| compound | symmetry | system | functional | result |
|---|---|---|---|---|
| Se6UV2 | C2/m | - | r2SCAN+rVV10 | atomic volume 24.4 Å³/atom |
| Cl6Li2MnSn | R3 | - | r2SCAN+U | effective mass of electrons 2.40 m0 |
| GaRh5Sc6 | Immm | - | r²SCAN | plasma frequency 3.67 eV; root-mean-square Fermi velocity 4.26 ×10⁵ m/s; ρ·λ 16.6 ×10⁻¹⁶ Ω m²; smallest principal plasma frequency 3.12 eV; plasma frequency along the direction where it is highest 3.96 eV; resistivity × MFP along the best axis 14.6 ×10⁻¹⁶ Ω m² |
| TaCoAg | Cmcm | -0.8% uniaxial strain along [010] | PBEsol | atomic volume 14.9 Å³/atom |